Ce2N2Cl5 [Cmmm] | r2SCAN | unit-cell volume 484.3 Å³ | number of atoms in the cell 18
Ca3Zn2P4 [C2/m] | r2SCAN | unit-cell volume (18 atoms) 365.0 Å³
monoclinic Ag11V12IF72 [P2/m, #10] | r2SCAN | unit-cell volume (Z = 1) 1416 Å³
wurtzite InN | PBE | unit-cell volume (Z = 2) 65.14 Å³
orthorhombic Sr3Pd3Ga2Sn [Imm2, #44] | SevenNet-l3i5 (machine-learned potential) | unit-cell volume 851.8 Å³ | number of formula units Z 4 | volume per atom 23.66 Å³
monoclinic Pd3InSi4 [Cm, #8] | r2SCAN | unit-cell volume 2750 Å³ | number of atoms in the cell 160 | volume per atom 17.19 Å³
tetragonal BaMn2P2 [I4/mmm, #139] | PBEsol (remark: not the ground state) | unit-cell volume (Z = 2) 184.5 Å³
2H-Si0.5Ge0.5 | PBEsol | unit-cell volume 84.85 Å³ | number of atoms in the cell 4 | volume per atom 21.21 Å³